Calculated properties

## trigonal BiTiTaO6 in P-31c
r2SCAN shifted to the HSE06 gap results
onset of direct absorption at 1 per μm: 3.42 eV
theoretical onset above band gap: 0.44 eV
onset of direct absorption at 10 per μm: 4.20 eV
direct absorption at 589 nm: 0.00 per μm
efficiency of an ideal solar cell 0.5 μm thick by direct absorption: 1.4 %

## marcasite-type FeP2, valence-band holes
r2SCAN+SOC results
remark: The undoped crystal's own electrons and holes change the coefficient by 10 μV/K or more up to 10¹⁹ per cm³ at 600 K and up to 10²⁰ at 900 K, and the second set's often at heavier doping and lower temperature too. Those values, of which some even have their sign reversed, hang on the gap, and on giving electrons and holes the same relaxation time. r2SCAN usually makes a gap too narrow. HSE06 gives these bands a gap of 1.54 eV
Seebeck coefficient at 600 K (doping 1e+18 per cm³): 113 μV/K
Seebeck coefficient at 600 K (doping 1e+19 per cm³): 610 μV/K
Seebeck coefficient at 600 K (doping 1e+20 per cm³): 442 μV/K
Seebeck coefficient at 600 K (doping 1e+21 per cm³): 253 μV/K

## CO2 in Pnma, at 0.5 GPa
HSE06+D3 results
theoretical band gap: 8.42 eV

## hexagonal PtNiGa in P6_3/mmc
WC results
remark: doubtful: the average over energy may be far from the value at the Fermi level itself, and can even change the other way
density of states within about 0.2 eV of the Fermi level: 0.403 states/eV per atom

## monoclinic IrP4 in P2_1/c, 193Ir nuclear gamma resonance (NGR) spectrum
DFT (r2SCAN) results
isomer shift against Ir metal (Ir): 0.01 mm/s

## monoclinic Ca8CuIn2 in C2/m
DFT (r2SCAN) results
shear modulus: 15.2 GPa
Young's modulus: 38.3 GPa
Poisson ratio: 0.26
density: 2.87 g/cm³
hydrostatic bulk modulus: 25.9 GPa
universal anisotropy index: 0.72

## Ta2PtSe6 in C2/m
r2SCAN+rVV10 results
resistivity times mean free path along worst axis: 214 ×10⁻¹⁶ Ω m²

## monoclinic Sc5HfP6 in C2/m
DFT (r2SCAN) results
mean Bader basin volume (Sc): 10.5 Å³
mean Bader basin volume (Hf): 13.2 Å³
mean Bader basin volume (P): 26.2 Å³

## cubic CuSnBi in F-43m
DFT (r2SCAN) results
volume: 24.3 Å³/atom

## monolayer SnO/Pt(100)
r2SCAN+rVV10 results
unrelaxed work of separation: 2.916 J/m²
spacing: 2.131 Å
work function of the contact: 5.796 eV
change of vacuum level on adding the sheet: -1.574 eV

## Sr2NiO3Cl in P4/nmm
r2SCAN+U results
spin polarisation of current: 100 %

## monoclinic SrCa3Ge4 in Cm, +2% uniaxial strain along [100]
hybrid DFT (HSE06) results
density of states within about 0.2 eV of the Fermi level: 0.294 states/eV per atom
energy relative to the unstrained cell: 2.270 meV/atom
uniaxial stress, positive in tension: 1.522 GPa

## orthorhombic La2RhAl in Amm2
DFT (r2SCAN) results
field gradient Vzz (Rh): 7.31 ×10²¹ V/m²
field gradient's asymmetry (Rh): 0.15
field gradient Vzz (Al): -0.98 ×10²¹ V/m²
field gradient's asymmetry (Al): 0.61
quadrupole coupling size (Al): 3.49 MHz
highest NQR line (Al): 0.986 MHz

## orthorhombic CdIn2GeN4 in Pmn2_1
r2SCAN+rVV10 results
theoretical band gap: 0.67 eV

## Cd2ClF3 in Cmcm
DFT (r2SCAN) results
electron density of states mass: 0.40 m_e
effective density of conduction states at 300 K: 6.3e+18 per cm³
distance to the next conduction band: 2.94 eV
hole mass: 2.5 m_e
hole density of states mass: 4.3 m_e
effective density of valence states at 300 K: 2.3e+20 per cm³

## monoclinic GaScIn2N4 in Cm
MACE-MPA-0 (machine-learned potential) results
lowest optical phonon at the zone centre (negative if imaginary): 80.01 cm⁻¹

## Cu2In2Te3S in C2, Sn on In's site
r2SCAN+rVV10 with HSE06 band edges results
transition level above valence band (+1/0): 0.69 eV
transition level below conduction band (+1/0): 0.30 eV
transition level above valence band (0/-1): 0.84 eV
transition level below conduction band (0/-1): 0.15 eV

## Er2FeSi2 in C2/m
DFT (r2SCAN) results
nearest neighbours (Fe–Si): 2.37 Å
nearest neighbours (Si–Si): 2.47 Å
nearest neighbours (Er–Si): 2.87 Å

## tetragonal Ti4CoCu8Al3 in P4/mmm, -0.8% biaxial strain in the (001) plane
EAM (force field) results
remark: doubtful: it relaxed to a cell whose proportions differ from the given one's by over 8%
volume: 14.3 Å³/atom

## monoclinic Ba8Ag2Si in Cm
DFT (r2SCAN) results
electrons per atom (filled shells, Ba 5p): 6.0
band centre from the Fermi level (filled shells, Ba 5p): -14.58 eV
electrons per atom (filled shells, Ag 4d): 9.9
band centre from the Fermi level (filled shells, Ag 4d): -4.85 eV
electrons per atom (filled shells, Si 3p): 4.4
band centre from the Fermi level (filled shells, Si 3p): -1.21 eV

## rhombohedral Rb6PbF12 in R-3
DFT (r2SCAN) results
plasma frequency: 0.14 eV
rms Fermi velocity: 0.13 ×10⁵ m/s
resistivity times mean free path: 319 ×10⁻¹⁶ Ω m²
lowest plasma frequency: 0.11 eV
highest plasma frequency: 0.16 eV
resistivity times mean free path along best axis: 278 ×10⁻¹⁶ Ω m²

## Ca3Zn2Sn4 in C2/m
DFT (r2SCAN) results
states at the Fermi level: 0.18 per eV per atom

## monoclinic TlCrS2 in P2_1/m
DFT (r2SCAN) results
net moment: 0.00 μB/atom
experimental value: TlCrS2 (phase not stated): saturation moment per atom = 0.497 μB (powder, 3 K)

## Y2ScRu3 in Cmmm
DFT (r2SCAN) results
unscreened plasma energy of free electrons: 6.33 eV
least unscreened plasma energy over polarisations: 6.15 eV
lowest plasmon: 11.62 eV
sunlight absorbed by an opaque piece: 40 %
daylight through a 10 nm film: 37 %
width of hyperbolic range: 0.00 eV

## Ta2O5 in C2/m
DFT (r2SCAN) results
elastic Debye temperature: 268.5 K

## triclinic C3H6N8 in P-1
rVV10 results
remark: doubtful
mean electron mass: 4.27 m_e

## orthorhombic CdGaCrO4 in Imma
r2SCAN+U results
electrons per atom (filled shells, Cr 3d): 4.1
band centre from the valence band top (filled shells, Cr 3d): -1.84 eV
electrons per atom (filled shells, O 2p): 5.1
band centre from the valence band top (filled shells, O 2p): -3.10 eV

## rhombohedral Ca4Pd2PtAg in R-3m
DFT (r2SCAN) results
nearest neighbours (Ca–Pt): 2.96 Å
nearest neighbours (Ca–Pd): 3.00 Å
nearest neighbours (Ca–Ag): 3.10 Å

## tetragonal Rb2TcBr5Cl in I4mm
r2SCAN+SOC results
magnetic anisotropy constant: 0.33 MJ/m³
magnetic anisotropy energy: 0.57 meV per magnetic atom

## a-Zr-Al-O-N (cation ratio Zr:Al = 67:33, N/(N+O) = 0.49)
r2SCAN+rVV10 results
remark: a learned potential made the glass
density: 4.91 g/cm³

## trigonal BaSr2Bi2 in P-3m1, valence-band holes
r2SCAN+SOC results
remark: The undoped crystal's own electrons and holes change the coefficient by 10 μV/K or more up to 10¹⁸ per cm³ at 900 K, and the second set's often at heavier doping and lower temperature too. Those values hang on the gap, and on giving electrons and holes the same relaxation time. r2SCAN usually makes a gap too narrow. HSE06 gives these bands a gap of 1.01 eV
highest power factor over relaxation time (600 K): 15 ×10¹⁰ W/(m K² s)
highest power factor over relaxation time (900 K): 20 ×10¹⁰ W/(m K² s)

## tetragonal MnTi3N4 in P4/mmm, neutral nitrogen-site vacancy (V_N)
DFT (r2SCAN) results
change of the net moment by a vacancy: 0.00 μB